First-principles data

[hybrid DFT (HSE06)] SrZnPd₄ [Cmmm, orthorhombic] (remark: doubtful: the cell and its end members may not have kept one structure): enthalpy of mixing ΔH_mix from the P6/mmm end members SrZn₅ and SrPd₅ = -284.1 meV atom⁻¹